Computed values

Zr2Pt2GaP (I-42d, tetragonal); PBEsol; cell volume: 451.0 Å³; number of formula units Z: 4; volume per atom: 18.79 Å³
germanium disulfide (Fdd2, orthorhombic); PBEsol; cell volume: 1979 Å³; number of formula units Z: 24
cubic cadmium sulphide (F-43m, cubic); HSE06+D3; cell volume: 195.8 Å³; number of atoms in the cell: 8
NiVSe4 (P2/m, monoclinic); r2SCAN+rVV10; cell volume: 121.8 Å³; number of atoms in the cell: 6; volume per atom: 20.30 Å³
ZrTiSi2O8 (Immm); LDA; cell volume: 227.5 Å³; number of formula units Z: 2
Pb2Sn4ZnHgSe8 (C2/m, monoclinic); r2SCAN; cell volume: 841.7 Å³; number of formula units Z: 2
SnPbGe6Se6Te2 (Pm); MACE-MPA-0 (machine-learned potential); cell volume (16 atoms): 441.8 Å³
Sr3MgAg2 (P4/mmm, tetragonal); MS0; cell volume (Z = 1): 194.6 Å³
cubic indium phosphide (F-43m, cubic); PBEsol; cell volume (Z = 4): 203.0 Å³
AlSi2 (I41/amd); r2SCAN; cell volume (Z = 4): 263.3 Å³
YGaAl2N4 (P-42m, tetragonal); r2SCAN; cell volume (Z = 1): 99.48 Å³
La2ReO5 (I4/m, tetragonal); r2SCAN; cell volume (Z = 4): 482.6 Å³; volume per atom: 15.08 Å³
SrHOBr (P6_3mc, hexagonal); r2SCAN+D3(BJ); cell volume: 158.5 Å³; number of atoms in the cell: 8
Ta4Fe7Si6 (Im-3m); PBE; cell volume (34 atoms): 433.5 Å³
Sc5GaN6 (Pmmm, orthorhombic); r2SCAN; cell volume: 133.0 Å³; number of formula units Z: 1
SrAg2P (I-4m2, tetragonal); optB88-vdW; cell volume (Z = 2): 197.9 Å³; volume per atom: 24.74 Å³